Simulation summary

Compound, Symmetry, System, Functional, Theoretical surface band gap [eV]
Ga7AlO12, P-1, "(110) surface, ending in Ga3AlO8 over 4 Ga", DFT (r2SCAN), 3.12
orthorhombic Rh2S3 (rhodium(III) sulfide), Pbcn, "(1 0 0) face, S termination above Rh", DFT (r2SCAN), 0.46
orthorhombic TlF (thallium fluoride), Pbcm, "(1 0 0) face, Tl termination above F", r2SCAN+rVV10, 3.11
rhombohedral ZnTi(SO4)3 (11-20) surface, R3c, "3 O termination above O, S and S2O3", DFT (r2SCAN), 1.29
tetragonal ordered Sr0.8Ca0.2Te (0 0 1) surface, I4/mmm, SrTe termination above SrTe and CaTe, r2SCAN+rVV10, 2.03
w-boron nitride (10-10) surface, -, BN termination above BN, DFT (r2SCAN), 4.28
orthorhombic Ca3In2P4 (1 1 0) surface, Pnnm, "P termination above In, Ca and P", DFT (r2SCAN), 1.05
monoclinic MgGe2O5 (1 0 0) surface, C2/c, O termination above O and MgGe2O, DFT (r2SCAN), 2.86